Simulation summary

[r²SCAN] KBiO3 (potassium bismuthate) in R-3c: volume of the conventional unit cell (hexagonal axes, 60 atoms) = 1027 Å³